crystal, space group, method, result
C₈H₂₀N₁₄Ni, "P-1, no. 2", r2SCAN+rVV10, elastic constant (C45) 2.0 GPa; elastic constant (C46) -3.2 GPa; elastic constant (C56) 5.3 GPa
V2O3, P-1, r2SCAN+U, elastic constant (C44) 72.9 GPa; elastic constant (C55) 79.9 GPa; elastic constant (C66) 70.5 GPa; elastic constant (C14) 6.0 GPa; elastic constant (C15) 14.7 GPa; elastic constant (C16) -1.4 GPa
Ag₃Sc(AsO₄)₂, "C2/m, no. 12", r²SCAN, elastic constant (C11) 157 GPa; elastic constant (C12) 67.3 GPa; elastic constant (C13) 96.6 GPa; elastic constant (C22) 159 GPa; elastic constant (C23) 64.4 GPa; elastic constant (C33) 131 GPa
Sr₁₁Ru₄O₂₄, "I4₁/a, no. 88", r²SCAN, elastic constant (C11) 181 GPa; elastic constant (C12) 78.8 GPa; elastic constant (C13) 64.0 GPa; elastic constant (C33) 148 GPa; elastic constant (C44) 45.6 GPa; elastic constant (C66) 49.4 GPa
Y₃Ag₃HfTe₈, "R-3m, no. 166", r2SCAN+rVV10, elastic constant (C11) 84.1 GPa; elastic constant (C12) 29.9 GPa; elastic constant (C13) 34.0 GPa; elastic constant (C33) 65.2 GPa; elastic constant (C44) 9.9 GPa; elastic constant (C14) -3.1 GPa
KHCO₂, "Cmcm, no. 63", r²SCAN, elastic constant (C44) 9.6 GPa; elastic constant (C55) 7.9 GPa; elastic constant (C66) 13.8 GPa
NaVCl₄, "C2/c, no. 15", r2SCAN+U+rVV10, elastic constant (C46) -9.3 GPa
Hf₂NbMo₃, "R-3m, no. 166", r²SCAN, elastic constant (C11) 293 GPa; elastic constant (C12) 152 GPa; elastic constant (C13) 136 GPa; elastic constant (C33) 291 GPa; elastic constant (C44) 62.0 GPa; elastic constant (C14) 1.9 GPa
Sc5GaAl4, P4/mmm, r²SCAN, elastic constant (C11) 99.1 GPa; elastic constant (C12) 72.6 GPa; elastic constant (C13) 73.2 GPa; elastic constant (C33) 97.5 GPa; elastic constant (C44) 94.3 GPa; elastic constant (C66) 94.5 GPa
CaCo2(PO4)2, C2/c, r2SCAN+U, elastic constant (C46) 4.5 GPa
TaRuSi, "Pnma, no. 62", r²SCAN, elastic constant (C44) 131 GPa; elastic constant (C55) 132 GPa; elastic constant (C66) 126 GPa
C₅H₁₁F₃N₂, "P-1, no. 2", r2SCAN+rVV10, elastic constant (C11) 17.5 GPa; elastic constant (C12) 9.8 GPa; elastic constant (C13) 15.2 GPa; elastic constant (C22) 24.5 GPa; elastic constant (C23) 12.2 GPa; elastic constant (C33) 23.6 GPa
ScMg₂Ir, "Cmcm, no. 63", r²SCAN, elastic constant (C44) 32.8 GPa; elastic constant (C55) 53.7 GPa; elastic constant (C66) 47.7 GPa
Pr₃Ag₄Sn₄, "Immm, no. 71", r²SCAN, elastic constant (C11) 134 GPa; elastic constant (C12) 57.5 GPa; elastic constant (C13) 42.1 GPa; elastic constant (C22) 121 GPa; elastic constant (C23) 45.8 GPa; elastic constant (C33) 140 GPa
Sc₆Rh₇Ga₁₆, "Fm-3m, no. 225", r²SCAN, elastic constant (C11) 164 GPa; elastic constant (C12) 113 GPa; elastic constant (C44) 65.4 GPa
La₆C₂NF₃, "C2/m, no. 12", r²SCAN, elastic constant (C44) 50.4 GPa; elastic constant (C55) 50.8 GPa; elastic constant (C66) 50.5 GPa; elastic constant (C15) -13.8 GPa; elastic constant (C25) 13.4 GPa; elastic constant (C35) -0.7 GPa
CaB₃O₅(OH), "Pna2₁, no. 33", r²SCAN, elastic constant (C11) 197 GPa; elastic constant (C12) 80.1 GPa; elastic constant (C13) 61.4 GPa; elastic constant (C22) 155 GPa; elastic constant (C23) 62.4 GPa; elastic constant (C33) 192 GPa
pectolite (NaCa₂Si₃O₈(OH)), -, r²SCAN, elastic constant (C24) -1.4 GPa; elastic constant (C25) -4.3 GPa; elastic constant (C26) 0.4 GPa; elastic constant (C34) -1.2 GPa; elastic constant (C35) -2.8 GPa; elastic constant (C36) -0.4 GPa
Ba₂ScAg₃Sb₄, "P-4m2, no. 115", r2SCAN+rVV10, elastic constant (C11) 76.1 GPa; elastic constant (C12) 36.0 GPa; elastic constant (C13) 46.0 GPa; elastic constant (C33) 84.0 GPa; elastic constant (C44) 28.7 GPa; elastic constant (C66) 18.8 GPa
TaNb₅C₆, "C2/m, no. 12", r²SCAN, elastic constant (C46) 46.0 GPa
C14H10CuN6O4, Cc, r2SCAN+rVV10, elastic constant (C44) 5.6 GPa; elastic constant (C55) 6.2 GPa; elastic constant (C66) 10.9 GPa; elastic constant (C15) 2.6 GPa; elastic constant (C25) -2.1 GPa; elastic constant (C35) 2.4 GPa
SrZnMn(PO₄)₂, "P-1, no. 2", r2SCAN+U, elastic constant (C45) -1.0 GPa; elastic constant (C46) 2.5 GPa; elastic constant (C56) 5.9 GPa
BiIn2S4, Imma, r2SCAN+rVV10, elastic constant (C44) 13.3 GPa; elastic constant (C55) 6.4 GPa; elastic constant (C66) 9.5 GPa
ZrI3, P63/mcm, r2SCAN+rVV10, elastic constant (C11) 24.2 GPa; elastic constant (C12) 6.1 GPa; elastic constant (C13) 6.7 GPa; elastic constant (C33) 67.2 GPa; elastic constant (C44) 10.8 GPa
LaInSn2, P4/mmm, r²SCAN, elastic constant (C11) 91.5 GPa; elastic constant (C12) 39.2 GPa; elastic constant (C13) 45.8 GPa; elastic constant (C33) 80.2 GPa; elastic constant (C44) 35.1 GPa; elastic constant (C66) 38.3 GPa
Cu₂ZnGeTe₂S₂, "C2, no. 5", r²SCAN, elastic constant (C46) 1.9 GPa
LaNiRhZn, "R3m, no. 160", r²SCAN, elastic constant (C11) 132 GPa; elastic constant (C12) 30.5 GPa; elastic constant (C13) 50.4 GPa; elastic constant (C33) 130 GPa; elastic constant (C44) 16.2 GPa; elastic constant (C14) -0.6 GPa
MgHfPdZn, "F-43m, no. 216", r²SCAN, elastic constant (C11) 150 GPa; elastic constant (C12) 102 GPa; elastic constant (C44) 69.2 GPa
C₂₀H₁₈CdN₂O₁₀, "P-1, no. 2", r2SCAN+rVV10, elastic constant (C24) 2.4 GPa; elastic constant (C25) -1.0 GPa; elastic constant (C26) -5.2 GPa; elastic constant (C34) 1.1 GPa; elastic constant (C35) 0.2 GPa; elastic constant (C36) -6.8 GPa
LaPd₄Ag, "F-43m, no. 216", r²SCAN, elastic constant (C11) 170 GPa; elastic constant (C12) 104 GPa; elastic constant (C44) 46.4 GPa
C₁₄H₁₃NO₂, "P-1, no. 2", r2SCAN+rVV10, elastic constant (C45) -1.7 GPa; elastic constant (C46) -1.9 GPa; elastic constant (C56) 0.5 GPa
VCo₈, "I4/mmm, no. 139", r²SCAN, elastic constant (C11) 387 GPa; elastic constant (C12) 48.2 GPa; elastic constant (C13) 158 GPa; elastic constant (C33) 275 GPa; elastic constant (C44) 163 GPa; elastic constant (C66) 59.9 GPa